Ca6Ir7Al16 in Fm-3m by DFT-r2SCAN => volume of the conventional unit cell 2002 Å³, number of formula units Z 4
Pt<sub>8</sub>Ti in I4/mmm by r2SCAN-L => volume of the conventional unit cell (18 atoms) 279.4 Å³
VY<sub>2</sub>AsO<sub>8</sub> in I-4 by PET-MAD-S 1.6 (machine-learned potential) => volume of the conventional unit cell 281.9 Å³, number of atoms in the cell 24, volume per atom 11.75 Å³
InB3O6 in C2 by DFT-r2SCAN => volume of the conventional unit cell 240.0 Å³, number of formula units Z 2
Bi3O4Br in P4/mmm by BEEF-vdW => volume of the conventional unit cell 152.9 Å³, number of atoms in the cell 8, volume per atom 19.12 Å³
Np<sub>2</sub>UCs<sub>2</sub>Se<sub>6</sub> in C2/m by r2SCAN+rVV10 => volume of the conventional unit cell (Z = 2) 794.6 Å³, volume per atom 36.12 Å³
SnGd<sub>3</sub>O in Pm-3m by MACE-MPA-0 (machine-learned potential) => volume of the conventional unit cell (Z = 1) 114.8 Å³
MoNbSi<sub>4</sub> in P6<sub>2</sub>22 by DFT-r2SCAN => volume of the conventional unit cell 250.4 Å³, number of formula units Z 3, volume per atom 13.91 Å³
TlZnCsF<sub>4</sub> in Fmm2 by DFT (LDA) => volume of the conventional unit cell 457.3 Å³, number of atoms in the cell 28, volume per atom 16.33 Å³
Pd<sub>6</sub>La<sub>2</sub>As<sub>3</sub> in P-62m by DFT-r2SCAN => volume of the conventional unit cell 212.7 Å³, number of formula units Z 1
PNbO<sub>4</sub> in Cmmm by SevenNet-l3i5 (machine-learned potential) => volume of the conventional unit cell 119.5 Å³, number of atoms in the cell 12, volume per atom 9.961 Å³
Ni<sub>2</sub>Ca<sub>3</sub>Ba in C2/m by r2SCAN+rVV10 => volume of the conventional unit cell 757.7 Å³, number of formula units Z 4